## GaPdNiBa (P21/m, No. 11), periodic 2/2 multilayer
optB86b-vdW results
density of electronic states g(E) within roughly 0.4 eV on either side of the Fermi level: 0.571 states/eV per atom

## GdCs3F6 (I4/m, No. 87), 155Gd Mössbauer resonance
r²SCAN results
δ(Gd) relative to the SmPd3 source: 0.54 mm/s
Gd quadrupole interaction eQV_zz: 0.58 mm/s
V_zz at the Gd nucleus: 1.31 ×10²¹ V/m²
asymmetry parameter η of the Gd EFG tensor: 0.00